At the PBEsol level, PbGe2Te3 (P21/m, #11) shows a cell volume V (12 atoms) of 342.2 Å³. According to r2SCAN+U+rVV10, CsMoCl6 (R3m, #160) has a unit cell volume (hexagonal axes) of 760.6 Å³, a number of formula units Z of 3 and a volume per atom of 31.69 Å³.